Crystal & Theory & Remark & φ$_{Bn}$ [eV] & φ$_{Bp}$ [eV] \\
\hline
film of FePt (001) on Ca$_{3}$WO$_{6}$ (010) & r2SCAN+rVV10 with HSE06 band edges & this method failed a lab check: a barrier's change between two metals on one substrate & 0.97 & 3.65 \\